Computed values

tantalum niobium chromium carbide Ta$_3$Nb$_2$CrC$_6$ [P3m1] by PBEsol+DMFT → linear specific heat coefficient γ 43.88 mJ/(mol K²)
a-Si$_{0.625}$N$_{0.375}$:H (28 at.% H, density 1.981 g/cm³) by r2SCAN+rVV10 (remark: a learned potential made the glass) → vibrational entropy S$_{vib}$ at 300 K 1.49 k_B per atom, zero point energy E$_{ZP}$ 131 meV atom⁻¹
intermetallic La$_3$Rh$_6$Bi$_5$ [Pmmn] by r2SCAN meta-GGA → distance to the convex hull 23 meV atom⁻¹, cohesive energy 4.60 eV per atom, total DOS at the Fermi energy 0.56 per eV per atom, unrenormalized Sommerfeld coefficient γ$_0$ 18.6 mJ/(mol K²), D$_{calc}$ 10.66 g/cm3, spin-orbit-corrected formation energy per atom -0.570 eV per atom
cobalt aluminum silicide Co$_6$AlSi [P4/mmm] by PBEsol+DMFT at 600 K with a fixed double counting → proportion of states on the magnetic ions at the poorer edge of the DMFT band gap, defined as 0 if the gap is absent or set by a broad band 0.00 %, electronic heat capacity coefficient by DMFT 194.4 mJ/(mol K²)
ortho-II YBCO6.5 (Ba4Y2Cu6O13) by r2SCAN meta-GGA → S$_{vib}$(50 K) 52 J/(mol K), S$_{vib}$(100 K) 185 J/(mol K), S$_{vib}$(200 K) 440 J/(mol K), S$_{vib}$(298 K) 638 J/(mol K), S$_{vib}$(600 K) 1035 J/(mol K), S$_{vib}$(1000 K) 1345 J/(mol K)
Ag2SiTe3 [Imm2] by r2SCAN+rVV10, harmonic → band-edge frequency ratio f$_{upper}$/f$_{lower}$ of the first phononic bandgap calculated with r2SCAN (1 if no gap exists) 1.26, r2SCAN-calculated energy of zero-point motion 23.6 meV atom⁻¹, DFT (r2SCAN) vibrational entropy at T = 298 K 270.6 J/(mol K)
AgIn2AsS2 [I-4m2] by r2SCAN+rVV10 → S$_{vib}$(50 K) 45.0 J/(mol K), S$_{vib}$(100 K) 96.6 J/(mol K), S$_{vib}$(200 K) 175.8 J/(mol K), S$_{vib}$(298 K) 229.8 J/(mol K), S$_{vib}$(600 K) 330.6 J/(mol K), S$_{vib}$(1000 K) 406.8 J/(mol K)
intermetallic Pt$_4$CoNi [P4/nmm], [110]–[001] shear strain: +4.5% by PBEsol+DMFT → linear specific heat coefficient γ 68.64 mJ/(mol K²)
potassium plutonium nitride KPuN$_2$ [R$\bar{3}$m] by r2SCAN meta-GGA → distance to the convex hull 0.0 meV atom⁻¹, cohesive energy 4.33 eV per atom, total DOS at the Fermi energy 0.36 per eV per atom, unrenormalized Sommerfeld coefficient γ$_0$ 3.36 mJ/(mol K²), D$_{calc}$ 7.65 g/cm3, spin-orbit-corrected formation energy per atom -0.951 eV per atom
barium ruthenium antimonide BaRu$_2$Sb$_2$ [I4/mmm] by r2SCAN+rVV10 → distance to the convex hull 58 meV atom⁻¹, cohesive energy 4.76 eV per atom, total DOS at the Fermi energy 0.32 per eV per atom, unrenormalized Sommerfeld coefficient γ$_0$ 3.75 mJ/(mol K²), D$_{calc}$ 8.04 g/cm3, spin-orbit-corrected formation energy per atom -0.520 eV per atom
delta-titanium nitride (TiN) by r2SCAN, harmonic, at constant volume → r2SCAN harmonic phonon heat capacity at 298 K 36.6 J/(mol K); vs observed: heat capacity 37.22 J/(mol K) (300 K)
intermetallic BaCu$_2$Ga$_5$ [Immm] by r2SCAN meta-GGA → distance to the convex hull 66 meV atom⁻¹, cohesive energy 3.30 eV per atom, total DOS at the Fermi energy 0.33 per eV per atom, unrenormalized Sommerfeld coefficient γ$_0$ 6.16 mJ/(mol K²), D$_{calc}$ 6.80 g/cm3